DFT results

compound & symmetry & functional & result \\
\hline
sodium hexafluorophosphate & Fm$\bar{3}$m, No. 225 & r²SCAN & unit cell volume 467.2 Å³; number of atoms in the cell 32; volume per atom 14.60 Å³ \\
MgGa intermetallic & Pm$\bar{3}$m, No. 221 & MS-PBEl & unit cell volume 38.07 Å³; number of atoms in the cell 2 \\
Ti$_{3}$Ta$_{2}$Re$_{4}$Pd intermetallic & P4/mmm, No. 123 & r²SCAN & unit cell volume 156.0 Å³; number of formula units Z 1; volume per atom 15.60 Å³ \\
rutile niobium dioxide & P4$_{2}$/mnm, No. 136 & PBE & unit cell volume (Z = 2) 71.72 Å³ \\
AsGaO2S & P4mm & HSE06 & unit cell volume 70.59 Å³; number of formula units Z 1 \\
Hf$_{6}$AuIn intermetallic & Pm$\bar{3}$, No. 200 & r²SCAN & unit cell volume 166.7 Å³; number of atoms in the cell 8; volume per atom 20.84 Å³ \\
TiPdCu$_{2}$ intermetallic & Pmmn, No. 59 & r2SCAN+rVV10 & unit cell volume (8 atoms) 106.0 Å³; volume per atom 13.25 Å³ \\
NaAuCO$_{3}$ & I4/mcm, No. 140 & r²SCAN & unit cell volume 1318 Å³; number of atoms in the cell 48 \\
C15 LaRu$_{2}$ & Fd$\bar{3}$m, No. 227 & PBEsol & unit cell volume 439.2 Å³; number of formula units Z 8; volume per atom 18.30 Å³ \\
SrLaNi₂O₄ & I4/mmm, tetragonal & r²SCAN & unit cell volume (16 atoms) 205.8 Å³ \\
CaCO3 & P213 & PBE & unit cell volume 257.6 Å³; number of atoms in the cell 20 \\
AuBS$_{2}$ & P2$_{1}$, No. 4 & PBEsol & unit cell volume (8 atoms) 139.3 Å³ \\
Ir$_{3}$Pt intermetallic & Pm$\bar{3}$m, No. 221 & rVV10 & unit cell volume (4 atoms) 61.39 Å³; volume per atom 15.35 Å³ \\
Al$_{4}$InNPAs$_{3}$ & Cm, No. 8 & HSE06 & unit cell volume (20 atoms) 408.7 Å³ \\
beta-cobalt & - & PBEsol & unit cell volume (4 atoms) 41.51 Å³ \\
silica & P6$_{1}$, No. 169 & r²SCAN & unit cell volume 297.2 Å³; number of atoms in the cell 18 \\
BaSrSn$_{2}$F$_{12}$ (barium strontium tin fluoride) & R$\bar{3}$m, No. 166 & SevenNet-0 (machine-learned potential) & unit cell volume (hexagonal axes) 725.8 Å³; number of atoms in the cell 48; volume per atom 15.12 Å³ \\
Y$_{3}$Cu$_{4}$As$_{4}$O$_{2}$ & I4/mmm, No. 139 & r²SCAN & unit cell volume 430.3 Å³; number of formula units Z 2 \\
Ag2CuSn & P21/m & PET-OMAD-S (machine-learned potential) & unit cell volume 133.8 Å³; number of atoms in the cell 8; volume per atom 16.73 Å³ \\
Sc$_{4}$AlN$_{5}$ (scandium aluminum nitride) & Immm, No. 71 & r²SCAN & unit cell volume 216.2 Å³; number of formula units Z 2 \\
Ba$_{6}$BiB$_{3}$S$_{12}$ & P2$_{1}$/c, No. 14 & vdW-DF-cx & unit cell volume (Z = 4) 2173 Å³ \\
ScSbS$_{2}$ & C2/c, No. 15 & PBEsol & unit cell volume (Z = 4) 367.4 Å³ \\
In$_{2}$GaAlP$_{4}$ (indium gallium aluminum phosphide) & Cm, No. 8 & r2SCAN+D4 & unit cell volume 362.9 Å³; number of formula units Z 2 \\
VCo$_{3}$S$_{4}$ (vanadium cobalt sulfide) & P$\bar{4}$3m, No. 215 & LDA & unit cell volume 124.7 Å³; number of atoms in the cell 8 \\